DFT results

We ran band alignment (HSE06, as a correction to r2SCAN) on the (42-1) surface plane of monoclinic MoGd2O6 (remark: about 1.6 eV less on a face of like energy) and found that its E_CBM − E_CBM(InP) at the HSE06 level is 0.63 eV and its minimum carrier injection barrier from InP at the lowest-energy surface in HSE06 is 0.63 eV.